Simulation summary

| crystal | symmetry | method | result |
|---|---|---|---|
| orthorhombic SnNaRbF6 | Pbcn | r2SCAN shifted to the HSE06 gap | absorption threshold for vertical transitions at α = 1 μm⁻¹ 8.06 eV; calculated energy difference ΔE (absorption onset minus band gap) 0.29 eV; absorption threshold for vertical transitions at α = 10 μm⁻¹ 8.50 eV; direct absorption coefficient at 589 nm 0.00 per μm; ideal PCE at 0.5 μm absorber thickness (direct transitions only) 0.0 % |
| Rb2NpPuSe4 | P2/m | r2SCAN+rVV10 | number of electrons in occupied 5f states per Pu atom 5.3; centroid of the occupied Pu 5f PDOS (E_VBM = 0) -1.06 eV; number of electrons in occupied 4p states per Se atom 4.7; centroid of the occupied Se 4p PDOS (E_VBM = 0) -2.83 eV |